DFT results

Compound, Space group, Case, Functional, Result, lab value
Li3MnOF3, P4/nmm, -, "harmonic phonons (r2SCAN+U, with PBEsol+U's Born charges)", "r2SCAN+U top-to-bottom frequency ratio of the first phonon gap (1 if gapless) 1; vibrational zero-point energy at the r2SCAN+U level 54.3 meV per atom; S_vib (298 K, r2SCAN+U) 170.4 J/(mol K); vibrational heat capacity Cv at 298 K from r2SCAN+U harmonic phonons 166.4 J/(mol K)", -
TcRhSb2, P21/c, element: Sb, "a learned potential, harmonic, at constant volume, on a structure that the potential relaxed and DFT didn't", MLIP harmonic CV(298 K) 94.8 J/(mol K), -
AlHo2Li, "Fm-3m, No. 225", -, "PBEsol, quasi-harmonic to first order, at constant pressure", constant-pressure heat capacity at 300 K calculated with PBEsol 96.0 J/(mol K), -
hexagonal close-packed rhenium (Re), -, -, PET-OMAD-S (machine-learned potential), min. optical phonon freq. at Γ (imag. as negative) 113.8 cm^-1; mean linear thermal expansivity at 300 K 6.845 ppm/K; linear thermal expansion coefficient perpendicular to the c axis at 300 K 4.380 ppm/K; c-axis coefficient of thermal expansion (CTE) at 300 K 11.77 ppm/K; Grüneisen parameter at 300 K 2.473; constant-pressure heat capacity at 300 K 24.47 J/(mol K), "linear thermal expansion coefficient 6.6 10⁻⁶/K (hcp, 293 to 373 K), linear thermal expansion coefficient 7 10⁻⁶/K (in the basal plane, 293 to 1200 K), linear thermal expansion coefficient 6.25 10⁻⁶/K (along c, 293 to 1200 K), Grüneisen parameter 2.44, heat capacity 6.14 cal/(mol K) (hcp)"